Computed values

At the HSE06 level, CsKWF$_6$ (P$\bar{3}$1c) shows a max. abs. magnetic moment per W atom (within atomic spheres) of 0.96 μB.

At the HSE06 level, Li$_5$MnCl$_8$ (Cmmm) shows a max. abs. magnetic moment per Mn atom (within atomic spheres) of 3.76 μB.

According to HSE06, FrNiTiOF$_5$ (Imma) has a max. abs. magnetic moment per Ni atom (within atomic spheres) of 1.76 μB.

At the HSE06 level, Mg$_{14}$NiCrO$_{16}$ (Pmmm) shows a max. abs. magnetic moment per Cr atom (within atomic spheres) of 3.13 μB and a max. abs. magnetic moment per Ni atom (within atomic spheres) of 1.64 μB.